First-principles data

When a Ga dopant on a Ge site (Ga_Ge) in orthorhombic germanium selenide is calculated with r2SCAN+rVV10 with HSE06 band edges, the zero phonon line (electron capture at charge 0) is 0.94 eV, the relaxation energy (electron capture at charge 0) is 0.32 eV, the mean phonon energy (electron capture at charge 0) is 21 meV, the lower bound on the Huang Rhys factor (electron capture at charge 0) is 15.3, the classical barrier to nonradiative capture (electron capture at charge 0) is 0.29 eV and the emission peak if radiative (electron capture at charge 0) is 0.61 eV.

We ran r2SCAN on BiAlO3 (R3m) and found that its electron effective mass is 0.34 m_e.

When MgAg6Al (P4/mmm) is calculated with PBEsol (remark: without LO-TO splitting), the highest zone-center phonon is 235 cm-1.

When ordered BaTe0.8Se0.2 (Immm) is calculated with GW (G₀W₀@r2SCAN), the computed least direct gap is 3.08 eV, the quasiparticle weight at valence top is 0.78, the quasiparticle weight at conduction bottom is 0.81, the computed band gap with spin-orbit coupling is 2.72 eV and the computed least direct gap with spin-orbit coupling is 2.93 eV.

When MgTi3V5O16 (P1) is calculated with r2SCAN, the magnetisation is 0.30 T and the spin polarisation at Fermi level is 100 %.

We ran r2SCAN + SOC on Au4SnP10 (R3m) (remark: The undoped crystal's own electrons and holes change the coefficient by 10 μV/K or more up to 10²⁰ per cm³ at 300 K, up to 10²⁰ at 600 K and up to 10²¹ at 900 K, and the second set's often at heavier doping and lower temperature too. Those values, of which some even have their sign reversed, hang on the overlap, and on giving electrons and holes the same relaxation time. r2SCAN can close a real gap. HSE06 gives these bands no gap) and found that its undoped conductivity over relaxation time (300 K) is 18 ×10¹⁸ per Ω m s, its undoped conductivity over relaxation time (600 K) is 19 ×10¹⁸ per Ω m s and its undoped conductivity over relaxation time (900 K) is 20 ×10¹⁸ per Ω m s.

When MgZrPd2 (Fm-3m) is calculated with PBEsol, the formation energy is -0.69 eV/atom.

When AgCuI2Br6 (P-1) is calculated with r2SCAN+rVV10, the magnetic moment is 0.00 μB/atom.